DFT results

[HSE06] NaLaRuH6 (F-43m): theoretical smallest direct band-gap energy Eg,dir = 3.85 eV
[r2SCAN+rVV10] Sr5Sn2Sb6 (Pbam): theoretical smallest direct band-gap energy Eg,dir = 0.26 eV, bandgap calculated with spin–orbit coupling (SOC) = 0.11 eV
[HSE06] C₄H₆BCrF₅N₂ (C2/c): theoretical smallest direct band-gap energy Eg,dir = 4.34 eV
[r²SCAN] Ra2PoO4 (I4/mmm): theoretical smallest direct band-gap energy Eg,dir = 0.60 eV, bandgap calculated with spin–orbit coupling (SOC) = 0.33 eV
[HSE06] Fr3(B12H12)Cl (R-3m): theoretical smallest direct band-gap energy Eg,dir = 6.01 eV, bandgap calculated with spin–orbit coupling (SOC) = 5.96 eV, theoretical minimum vertical band gap in the presence of SOC = 5.96 eV
[PBE0] Cs₅P₅Se₁₂ (P4̄), structure relaxed with r2SCAN+rVV10: theoretical smallest direct band-gap energy Eg,dir = 3.08 eV [measured: optical gap = 2.17 eV (approximate, absorption edge)]
[HSE06] Ni₂CuAsO₆ (R3): theoretical smallest direct band-gap energy Eg,dir = 1.37 eV
[HSE06] Nd(NO₃)₃·6H₂O (P1̄) (remark: 4f levels left out): theoretical smallest direct band-gap energy Eg,dir = 5.36 eV
[G0W0 from PBE] sillenite-type Bi₁₂GeO₂₀, structure relaxed at the r²SCAN level: theoretical smallest direct band-gap energy Eg,dir = 3.95 eV
[r2SCAN+rVV10] HgK₄As₂ (R3̄m): theoretical smallest direct band-gap energy Eg,dir = 1.14 eV, bandgap calculated with spin–orbit coupling (SOC) = 1.06 eV